DFT results

monoclinic Na3PaPu2Te6 [C2/m] was studied in r2SCAN+rVV10, where its Fermi-level density of states equals 0.74 per eV per atom. Sr2InTeO6 [P21/c] was studied in r2SCAN, where its Fermi-level density of states equals 0.14 per eV per atom. monoclinic Ac2MnSbS6 [P21/c] was studied in r2SCAN, where its Fermi-level density of states equals 0.12 per eV per atom. Within r2SCAN, orthorhombic AgAl [Pmmn] is found to have a Fermi-level density of states of 0.21 per eV per atom. Within r2SCAN, orthorhombic Ca7Sn3O2 [Cmmm] is found to have a Fermi-level density of states of 0.34 per eV per atom. Within r2SCAN, orthorhombic CaPdSn2 [Cmcm] is found to have a Fermi-level density of states of 0.31 per eV per atom. Within r2SCAN, tetragonal TiW2 [I4/mmm] is found to have a Fermi-level density of states of 0.97 per eV per atom. W6Mn6C [Fd-3m] was studied in r2SCAN, where its Fermi-level density of states equals 0.63 per eV per atom. monoclinic Er3FeSi3 [C2/m] was studied in r2SCAN, where its Fermi-level density of states equals 0.47 per eV per atom. Within r2SCAN, tetragonal V4Mn5Ga [P4/mmm] is found to have a Fermi-level density of states of 0.35 per eV per atom. Within r2SCAN, hexagonal Hf3Pd2CuAl3 [P-62m] is found to have a Fermi-level density of states of 0.40 per eV per atom. hexagonal Ti2AuAl3 [P63/mmc] was studied in r2SCAN, where its Fermi-level density of states equals 0.61 per eV per atom.